Simulation summary

r2SCAN run on GaP(110)/Sn interface finished: interface energy E_int = 0.60 J m⁻²
r2SCAN run on CaSi on AlSb(110) finished: interface energy E_int = -0.12 J m⁻²
r2SCAN run on V2B3 on O-terminated diamond(111) finished: interface energy E_int = -3.69 J m⁻²
r2SCAN run on β-Ga2O3(001)/TiRu interface finished: interface energy E_int = -1.84 J m⁻²